DFT results

1. Zr2AlC MAX phase (space group P63/mmc): TM volume 17.1 Å³/atom
2. H2 Na1 O8 P2 V1 (space group C2/c): r²SCAN+U shear modulus 30.6 GPa, Young's modulus 79.6 GPa, Poisson ratio 0.30, density 2.80 g/cm³, hydrostatic bulk modulus 49.2 GPa, universal anisotropy index 5.1
3. CdZnTeSe (space group Cc), (001) surface, ending in Zn (out of CdZn) over TeSe, from the bulk band edges: r²SCAN+rVV10 surface electron affinity 4.16 eV
4. Ni2PtAl (space group P4/mmm): r2SCAN magnetisation 0.22 T, spin polarisation at Fermi level -56 %
5. Ca1 Pt1 Zn11 (space group C2/m): r2SCAN calculated band gap 0.00 eV
6. Li2CaSi (space group Pmmn): r2SCAN resistivity times mean free path along worst axis 188 ×10⁻¹⁶ Ω m²
7. In1 Pt3 Sr3 (space group C2/m): r2SCAN volume 26.2 Å³/atom
8. B1 Sn1 Y3 (space group Pm-3m): r2SCAN colour CIELAB (L*) 72, colour CIELAB (a*) 3, colour CIELAB (b*) 2, colour CIELAB (C*) 4